Calculated properties

## MgAlGaS2Se2 (P1)
PBEsol results
conventional cell volume (7 atoms): 163.3 Å³

## HgCdO2 (C2/m)
r²SCAN results
volume of the conventional unit cell: 129.0 Å³
number of formula units Z: 2
volume per atom: 16.13 Å³

## BaGaSi (P-6m2)
LDA results
unit-cell volume (3 atoms): 76.38 Å³

## ScMn4Al8 (I4/mmm)
PBE results
unit cell volume (26 atoms): 368.4 Å³

## BaAlF5 (Pnma)
r²SCAN results
conventional cell volume (28 atoms): 413.0 Å³

## MgSnI4 (P2_1/m)
r²SCAN results
unit cell volume: 478.7 Å³
number of formula units Z: 2
volume per atom: 39.89 Å³

## Sc8NiCu2 (C2/m)
r²SCAN results
cell volume V (22 atoms): 442.0 Å³
volume per atom: 20.09 Å³

## CoAlO2(OH)2 (Pmc2_1)
r²SCAN+rVV10 results
conventional cell volume (Z = 2): 125.8 Å³
volume per atom: 7.860 Å³

## MnCuP (R-3m)
r²SCAN results
conventional cell volume (hexagonal axes): 263.0 Å³
number of formula units Z: 6

## CaZn2Ti2Ta2O12 (R-3)
HSE06 results
cell volume V (hexagonal axes): 669.2 Å³
number of atoms in the cell: 57
volume per atom: 11.74 Å³

## TaNbVN3 (P-6)
PBEsol results
cell volume V: 62.87 Å³
number of atoms in the cell: 6

## CdP4O11 (P-1)
r²SCAN+rVV10 results
volume of the unit cell (Z = 4): 835.2 Å³
volume per atom: 13.05 Å³

## Al3InSe8 (Cm)
rVV10 results
volume of the conventional unit cell: 581.5 Å³
number of atoms in the cell: 24

## Pb2CdSnTe4 (Cmme)
PET-OMat-S (machine-learned potential) results
cell volume (32 atoms): 1061 Å³
volume per atom: 33.16 Å³

## InScO3 (R-3c)
PBEsol results
cell volume (hexagonal axes, 30 atoms): 367.7 Å³

## K2AgYI6 (R3)
r²SCAN+SOC results
volume of the unit cell (hexagonal axes, 30 atoms): 1249 Å³
volume per atom: 41.65 Å³

## matlockite-type BaIF (P4/nmm)
HSE06 results
volume of the unit cell (Z = 2): 178.3 Å³

## CsInBr3 (Fm-3m)
SevenNet-0 (machine-learned potential) results
volume of the conventional unit cell: 1598 Å³
number of atoms in the cell: 40

## URe3B2 (P6/mmm)
r²SCAN results
cell volume (6 atoms): 81.72 Å³
volume per atom: 13.62 Å³

## ScCo2Al (Fm-3m)
HSE03 results
remark: doubtful: the run may have ended in a false, metastable or unconverged electronic or spin state
conventional cell volume: 206.4 Å³
number of formula units Z: 4

## GeSc2Se2Te2 (P1)
PBEsol results
cell volume V (Z = 2): 354.3 Å³

## Li4BeN2 (R-3m)
r²SCAN results
cell volume (hexagonal axes, 21 atoms): 194.0 Å³

## Co3Sn3As4 (C2)
r²SCAN+rVV10 results
unit cell volume: 1416 Å³
number of atoms in the cell: 80

## SnN2O6 (P2_1)
r²SCAN+rVV10 results
unit-cell volume (Z = 8): 882.7 Å³